Q: What does HSE06 give for Al₃Co₂Ir (P4/mmm, tetragonal) (remark: doubtful)?
A: The volume of the unit cell (6 atoms) is 73.06 Å³.

Q: What does r2SCAN give for Nb2Ga3 (Fdd2)?
A: The volume of the unit cell (40 atoms) is 638.0 Å³.

Task: estimate the BEEF-vdW result for ZrCdMg2 (P4/mmm).
Answer: unit cell volume (Z = 1) 87.31 Å³

Q: What does r2SCAN+rVV10 give for RbSbZn (P6₃/mmc, hexagonal)?
A: The unit cell volume is 197.2 Å³, the number of formula units Z is 2 and the volume per atom is 32.86 Å³.

Q: What does rigid-ion Morse (force field) give for O₆Si₂Sn (C2, monoclinic)?
A: The unit cell volume (Z = 2) is 266.8 Å³.

Task: estimate the PET-OMat-S (machine-learned potential) result for AlAs₆Ga₂In₃ (P4̄m2, tetragonal).
Answer: conventional cell volume 318.9 Å³, number of formula units Z 1 and volume per atom 26.58 Å³

Q: What does r2SCAN give for Be₂Si₃Sr₃Zn (Cmcm, orthorhombic)?
A: The unit cell volume (36 atoms) is 804.6 Å³.

Q: What does r2SCAN give for Ca2VO4 (I4/mmm)?
A: The unit-cell volume (Z = 2) is 165.5 Å³.

Task: estimate the r2SCAN result for Co₂PdTa (P4/mmm, tetragonal).
Answer: cell volume 51.88 Å³ and number of formula units Z 1

Task: estimate the r2SCAN result for Cu₄Pd₄Sb₄Y₃ (P4̄3m, cubic).
Answer: unit cell volume 288.8 Å³ and number of formula units Z 1

Task: estimate the r2SCAN result for CdBiS2Br (C2/m).
Answer: unit-cell volume (Z = 4) 508.5 Å³

Task: estimate the AM05 result for half-Heusler AsCoZr.
Answer: conventional cell volume (Z = 4) 191.3 Å³

Q: What does r2SCAN give for Au2Ag6Bi (Immm)?
A: The conventional cell volume (18 atoms) is 338.5 Å³ and the volume per atom is 18.81 Å³.

Task: estimate the r2SCAN result for C₇GaSi₄V₂₀ (Cmm2, orthorhombic).
Answer: unit cell volume (Z = 2) 701.4 Å³

Task: estimate the PBE result for Al₂NiZn (P2₁/m, monoclinic).
Answer: cell volume 114.7 Å³, number of atoms in the cell 8 and volume per atom 14.33 Å³

Q: What does r2SCAN give for Sr₄Zn (I4/mmm, tetragonal)?
A: The volume of the unit cell (Z = 2) is 446.6 Å³ and the volume per atom is 44.66 Å³.